r²SCAN run on Cs2Pd3Se4 in Fmmm finished: lowest optical phonon frequency at Γ (imaginary shown as negative) = 46.56 1/cm
r2SCAN+rVV10 run on Sn5Te4Se in I4/mmm, tetragonal finished: reflectance (λ = 450 nm) = 69 %, reflectance (λ = 550 nm) = 73 %, reflectance (λ = 633 nm) = 74 %, reflectance (λ = 650 nm) = 73 %
r2SCAN with HSE06 band edges run on Li2PtI6O18 in P3, trigonal, Pt_Li, Wyckoff site 1b, x = 1/3, y = 2/3, z = 0.45 (remark: further charges may be stable) finished: (+3/+2) defect level above the top of the valence band = 1.43 eV, (+3/+2) defect level below the bottom of the conduction band = 2.10 eV, (+2/+1) defect level above the top of the valence band = 1.56 eV, (+2/+1) defect level below the bottom of the conduction band = 1.98 eV
r²SCAN run on CaZn2GaGe in Imm2 finished: 3d-projected electron count per Zn site in the occupied bands = 10, mean energy of the filled zinc 3d states measured from the Fermi level = -7.87 eV, 4s-projected electron count per Ga site in the occupied bands = 1.4, mean energy of the filled gallium 4s states measured from the Fermi level = -6.74 eV, 4p-projected electron count per Ga site in the occupied bands = 2.9, mean energy of the filled gallium 4p states measured from the Fermi level = -3.79 eV
r²SCAN run on crystalline MoW gate on amorphous Al2O3 (remark: a learned potential made the glass) finished: work function Φ of the detached electrode = 4.576 eV, unrelaxed work of adhesion = 2.129 J/m²
r²SCAN run on PuPdCd2O6 in C2/m, monoclinic finished: net spin moment = 0.00 μ_B/atom
PBEsol with spin–orbit coupling run on Y4Sb3Te in Pmmm, orthorhombic finished: (1/ρ)(dρ/dT) at 300 K = 0.36 % per K, electrical resistivity at 77 K = 3.5 μΩ·cm, 300 K resistivity of a 8 nm line along the most conductive of the three axes = 37 μΩ·cm, current-weighted electron mean free path at 300 K = 14 nm, transport relaxation time τ_tr (Drude model, 300 K) = 19 fs, κ_el at 300 K from the Wiedemann–Franz relation = 36 W m⁻¹ K⁻¹
r²SCAN run on epsilon-bismuth sesquioxide, (110) face finished: surface ionization potential (IP) = 5.29 eV